r2SCAN run on NbO2 (I41/a) finished: unit cell volume (48 atoms) = 562.6 Å³
r²SCAN+U+rVV10 run on TiO2-II (Pbcn) finished: conventional cell volume = 122.3 Å³, number of formula units Z = 4
r²SCAN+rVV10 run on BiPtSbO6 (P312) finished: cell volume = 119.0 Å³, number of formula units Z = 1
PBE run on orthorhombic PtSi finished: volume of the unit cell (Z = 4) = 122.9 Å³
r²SCAN+D4 run on claudetite (As2O3) (P21/c) finished: unit cell volume = 310.6 Å³, number of atoms in the cell = 20, volume per atom = 15.53 Å³
PBEsol run on Mg2ZnBN3 (P63/mmc) finished: cell volume V (Z = 2) = 169.0 Å³
PET-OMAD-S (machine-learned potential) run on In2CH2 (I-4m2) finished: unit cell volume = 181.0 Å³, number of formula units Z = 2
r²SCAN-L run on CuP2 (P21/c) finished: cell volume V = 194.3 Å³, number of formula units Z = 4
PBEsol run on YRhAuSi (Cmcm) finished: conventional cell volume = 292.8 Å³, number of atoms in the cell = 16
r2SCAN run on Sc2FeCo5B2 (P4/mbm) finished: unit cell volume (Z = 2) = 221.0 Å³
PBEsol run on NbV (Pm-3m) finished: unit cell volume (Z = 1) = 30.54 Å³, volume per atom = 15.27 Å³
PBE run on DyFe3Ga9 (C2/m) finished: cell volume = 400.9 Å³, number of atoms in the cell = 26